Computed values

SrGaNbO5 [No. 15] | r2SCAN | unit cell volume: 436.8 Å³ | number of atoms in the cell: 32 | volume per atom: 13.65 Å³
Mo3P [No. 121] | PET-OMat-S (machine-learned potential) | unit cell volume (32 atoms): 467.6 Å³
Li9Pb4 [No. 194] | PBE | unit cell volume (Z = 2): 532.9 Å³ | volume per atom: 20.50 Å³
RbCr2AsTe2 [No. 187] | r2SCAN+rVV10 | unit cell volume: 151.8 Å³ | number of atoms in the cell: 6 | volume per atom: 25.30 Å³
Co5Ni6Al [No. 71] | MACE-MPA-0 (machine-learned potential) | unit cell volume (Z = 2): 266.5 Å³
La2Zn2Sn [No. 127] | r2SCAN | unit cell volume: 256.7 Å³ | number of formula units Z: 2
rock-salt NaF [Fm-3m] | PBE | unit cell volume (Z = 4): 103.6 Å³ | volume per atom: 12.95 Å³
IrN [F-43m] | rSCAN | unit cell volume: 97.48 Å³ | number of atoms in the cell: 8